Formula, Symmetry, Case, Method, Result
B5N4As, I-4, -, r²SCAN, elastic stiffness constant C13 143.2 GPa; elastic stiffness constant C33 603.1 GPa; elastic stiffness constant C44 317.6 GPa; Poisson's ratio νH in the Hill approximation 0.140; Vickers hardness (empirical model) 41.92 GPa; longitudinal wave velocity of the polycrystalline aggregate 12.54 km/s
Sr11Ge4N6, P4/nbm, -, r²SCAN, bulk elastic modulus 47 GPa
LuTiAl6, P-6m2, -, GGA-PBEsol, calculated VBM–CBM gap 0.00 eV
Cd3Te2Br2, P-4m2, Se_Br, "r2SCAN+rVV10, against HSE06's band edges", donor depth below Ec 1.24 eV; EA − EV 0.72 eV; deepest defect level measured from the nearest band edge 0.72 eV
α-Ge, -, S_Ge, HSE, total magnetisation (charge state +2) 0 μB; total magnetisation (charge state +1) 1 μB; total magnetisation (charge state 0) 0 μB
SrIn2Ga2, I4/mmm, -, r²SCAN, mean Bader atomic volume of strontium 21.0 Å3; mean Bader atomic volume of indium 26.8 Å3; mean Bader atomic volume of gallium 24.4 Å3
Zn2Sn2As3P, C2, "As_P, under the most favorable growth conditions for the defect", r2SCAN+rVV10 with HSE06 band edges, formation energy with the Fermi level at midgap -0.01 eV
Cd2Zn2Te3Se, C2, -, r2SCAN+rVV10 and r2SCAN, elastic constant C11 73.8 GPa; elastic constant C12 42.2 GPa; elastic constant C13 32.5 GPa; elastic constant C22 67.1 GPa; elastic constant C23 43.0 GPa; elastic constant C33 76.3 GPa